DFT results

At the BLYP level, CsCl-type RuZr shows a unit cell volume (2 atoms) of 36.36 Å³.
According to PBEsol, Zn2Ba4SiSb3 (space group #8) has a unit-cell volume (20 atoms) of 668.0 Å³.
According to r²SCAN, Ti5Mo3Fe11 (space group P-6m2) has a volume of the conventional unit cell (Z = 1) of 255.9 Å³.
At the PBEsol level, BaSrHf2O6 (space group Imm2) shows a unit-cell volume of 277.2 Å³ and a number of formula units Z of 2.